| formula | space group | case | theory | result |
|---|---|---|---|---|
| monoclinic BaPdZn | P2_1/m, monoclinic | spin-paired calculation | DFT-r2SCAN | crystallographic density D_x 6.67 g/cc; atomisation energy per atom 3.05 eV per atom; total DOS at the Fermi energy 0.481 per eV per atom |
| monoclinic K4LaNb5O15 | C2/m, monoclinic | - | DFT-r2SCAN | ΔE_f -2.9 eV per atom |